First-principles data

Q: What does r²SCAN give for RhRu2Ti3 [P4/mmm]?
A: The interband ε2 (3 eV) is 28 and the interband ε2 (5 eV) is 14.